Within r2SCAN, SrNi2Si in Pmmn is found to have a plasma frequency along the a axis of 4.9 eV, an ωp (E ∥ b) of 4.9 eV and an ωp (E ∥ c) of 1.1 eV.
NiSi2P3 in Imm2 was studied in r2SCAN, where its intraband plasma frequency Ωp equals 2.6 eV, its root-mean-square Fermi velocity equals 0.47 ×10⁶ m/s, its spin-summed Fermi-level DOS equals 0.21 per eV per atom, its λep equals 0.20, its transport electron-phonon coupling constant equals 0.23 and its energy below which phonons contribute 50% of the transport coupling constant λtr equals 15 meV.